Computed values

crystal; space group; method; result
V-Fe-Ru compound V2FeRu; P4/mmm; r2SCAN; "vanadium site moment -0.45 μ_B; iron site moment 2.25 μ_B; ruthenium site moment 0.13 μ_B"
potassium copper iron chloride KCuFeCl5; C2/c; r²SCAN+U+rVV10; "copper site moment 0.51 μ_B; iron site moment 3.59 μ_B"
indium aluminum vanadium fluoride InAlVF6; P312; r²SCAN+U; vanadium site moment 2.29 μ_B
Fe-Pd compound Fe3Pd; Fm-3m; r2SCAN; palladium site moment 0.52 μ_B
sodium nickel neptunium sulfide NaNiNpS3; Cmcm; r2SCAN; "nickel site moment -0.99 μ_B; neptunium site moment 3.15 μ_B"
Sr-Ca-Ni compound SrCa2Ni2; C2/c; r2SCAN; nickel site moment 0.29 μ_B
silver copper palladium oxide Ag4CuPd3O8; C2/m; r²SCAN+U; copper site moment -0.65 μ_B
thallium copper palladium fluoride Tl3Cu2PdF9; P-3m1; r2SCAN; "copper site moment 0.67 μ_B; palladium site moment -1.24 μ_B"
vanadium dioxide; Pbca; r²SCAN+U; vanadium site moment 0.81 μ_B
CsCl-type LaCd; -; r2SCAN; lanthanum site moment 0.21 μ_B
LiSrEuPoO6; Pc; r2SCAN; europium site moment 5.97 μ_B
cesium lithium molybdenum fluoride Cs2LiMo3F12; R-3m; r²SCAN+U; molybdenum site moment 1.68 μ_B